DFT results

compound; symmetry; system; method; remark; result
amorphous Co73B20Zr7; -; -; r2SCAN; "a learned potential made the glass; this method failed its lab check"; lattice thermal conductivity at 300 K 0.87 W m⁻¹ K⁻¹
Sc2MnCo3; P63/mmc; -; r2SCAN; metallic, and in good metals electrons carry most of the heat; "B/G 2.95; longitudinal wave velocity 5.33 km s⁻¹; transverse speed of sound 2.58 km s⁻¹; average elastic wave velocity vm 2.89 km s⁻¹; characteristic Debye temperature Θ 354 K; minimal lattice thermal conductivity (k_min) 0.99 W m⁻¹ K⁻¹"
La₂NTeF; I4̄m2, No. 119; for T = 600 K; r2SCAN; -; "frequency at 50% cumulative lattice thermal conductivity for 100 nm grains 64 1/cm; frequency at 90% cumulative lattice thermal conductivity for 100 nm grains 329 1/cm"
a-Ge₀.₃₄Te₀.₅₃Se₀.₁₃; -; -; r2SCAN+rVV10; a learned potential made the glass; "Born effective charge averaged over Ge atoms 2.23 e; Born effective charge averaged over Se atoms -1.94 e; Born effective charge averaged over Te atoms -0.91 e"
InMnCsCl₆; P312, No. 149; -; r2SCAN+U+rVV10; -; Weiss temperature θW -1.5 K
KAu8Ga14; P-3m1; -; r2SCAN+rVV10; -; formation enthalpy -0.20 eV atom⁻¹
PdNiY₂; P2₁/m, No. 11; -; r2SCAN; -; "real part ε1 of the complex permittivity for 633 nm light -2.2; optical dielectric constant (imaginary part, 633 nm) 18"
Cu₂UO₁₀P₂; C2/m, No. 12; -; r2SCAN; -; magnitude of the spin contribution to the copper magnetic moment in the presence of SOC 0.71 μ_B
AlPt₂Sr₂Li; Ibam, No. 72; -; r2SCAN; -; "spectral position of the reflectivity minimum 440 nm; reflectivity at the dip 37 %"
CrPSe2S2; C2/m; -; r2SCAN+rVV10; -; "rate of change of the band gap with pressure -72.9 meV/GPa; calculated band gap volume deformation potential 1.68 eV; calculated aV (lowest direct gap) 1.68 eV; logarithmic derivative of the magnetic moment with respect to volume 0.14; B 23.0 GPa"
CeHPo; P6̄m2, No. 187; -; r2SCAN; -; maximum integrated spin magnetization within an atomic sphere 0.95 μ_B
Co3In2S2; R-3m; (01-12) surface, ending in S over 2 Co; r2SCAN; -; WF 5.55 eV
Mo₅VTiTa; I4mm, No. 107; -; r2SCAN; -; "calculated density 10.15 g/cm3; avg. NN distance rNN 2.708 angstrom; lattice parameter along the a axis 4.450 angstrom; unit-cell edge length c 12.55 angstrom; ⟨d⟩ from the V site to its 8 NNs 2.710 angstrom"
ReFeNa₂O₆; R3̄, No. 148; -; r2SCAN+U; -; "per-atom electron population of the occupied Fe(3d) states 5.6; DOS-weighted average of E − E_VBM over occupied Fe 3d states -5.54 eV; per-atom electron population of the occupied Re(5d) states 3.8; DOS-weighted average of E − E_VBM over occupied Re 5d states -5.07 eV; per-atom electron population of the occupied O(2p) states 5.0; DOS-weighted average of E − E_VBM over occupied O 2p states -2.43 eV"
InZn₃Ag₄Ca₂; P4̄m2, No. 115; -; r2SCAN; -; "bare conduction-electron plasma energy Ep 5.58 eV; smallest eigenvalue of the unscreened plasma frequency tensor 3.65 eV; lowest plasmon energy 9.99 eV; Q_LSP (−ε′/ε″) at 633 nm 2.3; solar absorptance of an opaque sample 18 %; daylight transmittance of a 10 nm film 40 %"
FeLiNaI₅; C2/c, No. 15; -; r2SCAN+U+rVV10; -; magnitude of the spin contribution to the iron magnetic moment in the presence of SOC 3.79 μ_B
Ni₅Ge₃; C2/c, No. 15; (131) surface plane, terminated by Ni₁₀Ge₆ over Ge; r2SCAN; -; WF 4.89 eV
C₈H₆Se₂; P2₁/c, No. 14; under an applied pressure of 4 GPa; HSE06+D3; -; volume per atom 10.2 A^3/atom
BiAu₂Pd₅; I4/mmm, No. 139; -; r2SCAN; -; calculated Eg 0.00 eV
Ta2W4PdAu; Pmma; -; r2SCAN; -; "calculated density 17.76 g/cm3; decomposition energy (negative if stable) 52 meV/atom; E_coh 7.04 eV atom⁻¹; density of states at the Fermi level 0.42 per eV per atom"
Ga₅Ag₃La₂; Ibam, No. 72; -; r2SCAN; -; maximum ρλ over the transport axes 23.0 ×10⁻¹⁶ Ω m²
MnPd2; Pnma; at 600 K; r2SCAN; "metallic, and in good metals electrons carry most of the heat; the lattice part leaves out scattering by electrons, so may be too high"; "lattice thermal conductivity (κl) along [100] 2.3 W m⁻¹ K⁻¹; κ_lat (b axis) 2.1 W m⁻¹ K⁻¹; lattice thermal conductivity along [001] 2.1 W m⁻¹ K⁻¹"
Sr5Ge2; C2/c; -; r2SCAN; -; electron count per formula unit in the interstitial region 0.77
BaHf15O31; P1; -; HSE06; -; calculated Eg 4.92 eV